ZnNi2IrO6 (R3) | r2SCAN+U | vibrational entropy (50 K): 10 J/(mol K) | vibrational entropy (100 K): 41 J/(mol K) | vibrational entropy (200 K): 117 J/(mol K) | vibrational entropy (298 K): 186 J/(mol K) | vibrational entropy (600 K): 336 J/(mol K) | vibrational entropy (1000 K): 457 J/(mol K)
silver monofluorophosphate (Ag2PO3F) (C2/c, monoclinic) | DFT-r2SCAN | vibrational entropy (50 K): 37.1 J/(mol K) | vibrational entropy (100 K): 84.0 J/(mol K) | vibrational entropy (200 K): 151.9 J/(mol K) | vibrational entropy (298 K): 200.9 J/(mol K) | vibrational entropy (600 K): 302.4 J/(mol K) | vibrational entropy (1000 K): 386.4 J/(mol K)
copper molybdate-III (CuMoO4) | DFT-r2SCAN | vibrational entropy (50 K): 6.6 J/(mol K) | vibrational entropy (100 K): 27.0 J/(mol K) | vibrational entropy (200 K): 72.6 J/(mol K) | vibrational entropy (298 K): 112.2 J/(mol K) | vibrational entropy (600 K): 200.4 J/(mol K) | vibrational entropy (1000 K): 272.4 J/(mol K) [observed: standard entropy 31.5 cal/(mol K) (298 K)]
CaMg3O4 (Pmmm) | DFT-r2SCAN | vibrational entropy (50 K): 1.6 J/(mol K) | vibrational entropy (100 K): 18.4 J/(mol K) | vibrational entropy (200 K): 76.0 J/(mol K) | vibrational entropy (298 K): 132.0 J/(mol K) | vibrational entropy (600 K): 252.8 J/(mol K) | vibrational entropy (1000 K): 351.2 J/(mol K)
Ag₂Te₂S (C2/m, monoclinic) | r2SCAN+rVV10 | vibrational entropy (50 K): 59.5 J/(mol K) | vibrational entropy (100 K): 117.0 J/(mol K) | vibrational entropy (200 K): 191.5 J/(mol K) | vibrational entropy (298 K): 239.0 J/(mol K) | vibrational entropy (600 K): 324.5 J/(mol K) | vibrational entropy (1000 K): 388.0 J/(mol K)
ZnRuTeO6 (P42nm) | DFT-r2SCAN | vibrational entropy (50 K): 6.3 J/(mol K) | vibrational entropy (100 K): 30.6 J/(mol K) | vibrational entropy (200 K): 94.5 J/(mol K) | vibrational entropy (298 K): 153.9 J/(mol K) | vibrational entropy (600 K): 286.2 J/(mol K) | vibrational entropy (1000 K): 394.2 J/(mol K)
magnesium sulfide (MgS) (R3m, rhombohedral) | DFT-r2SCAN | vibrational entropy (50 K): 3.8 J/(mol K) | vibrational entropy (100 K): 13.4 J/(mol K) | vibrational entropy (200 K): 34.2 J/(mol K) | vibrational entropy (298 K): 50.4 J/(mol K) | vibrational entropy (600 K): 82.8 J/(mol K) | vibrational entropy (1000 K): 107.8 J/(mol K) [observed: MgS (Fm-3m): standard entropy 50.33 J/(mol K) (298.15 K)]
Mg2SnS4 (Pnma) | DFT-r2SCAN | vibrational entropy (50 K): 16.1 J/(mol K) | vibrational entropy (100 K): 57.4 J/(mol K) | vibrational entropy (200 K): 137.2 J/(mol K) | vibrational entropy (298 K): 196.7 J/(mol K) | vibrational entropy (600 K): 312.2 J/(mol K) | vibrational entropy (1000 K): 399.7 J/(mol K)
Pb₂Cu(BO₃)₂ (P2₁/c, monoclinic) | DFT-r2SCAN | vibrational entropy (50 K): 33 J/(mol K) | vibrational entropy (100 K): 85 J/(mol K) | vibrational entropy (200 K): 175 J/(mol K) | vibrational entropy (298 K): 244 J/(mol K) | vibrational entropy (600 K): 396 J/(mol K) | vibrational entropy (1000 K): 525 J/(mol K)
Rb₂Zn₃O₄ (C2/c, monoclinic) | DFT-r2SCAN | vibrational entropy (50 K): 27.0 J/(mol K) | vibrational entropy (100 K): 82.8 J/(mol K) | vibrational entropy (200 K): 178.2 J/(mol K) | vibrational entropy (298 K): 251.1 J/(mol K) | vibrational entropy (600 K): 395.1 J/(mol K) | vibrational entropy (1000 K): 506.7 J/(mol K)
RbNaTiO₃ (C2/c, monoclinic) | DFT-r2SCAN | vibrational entropy (50 K): 14.4 J/(mol K) | vibrational entropy (100 K): 43.8 J/(mol K) | vibrational entropy (200 K): 99.0 J/(mol K) | vibrational entropy (298 K): 143.4 J/(mol K) | vibrational entropy (600 K): 235.8 J/(mol K) | vibrational entropy (1000 K): 309.0 J/(mol K)
Rb2Ba3Cu2Sb2S10 (C2/m) | r2SCAN+rVV10 | vibrational entropy (50 K): 118 J/(mol K) | vibrational entropy (100 K): 294 J/(mol K) | vibrational entropy (200 K): 553 J/(mol K) | vibrational entropy (298 K): 724 J/(mol K) | vibrational entropy (600 K): 1045 J/(mol K) | vibrational entropy (1000 K): 1284 J/(mol K)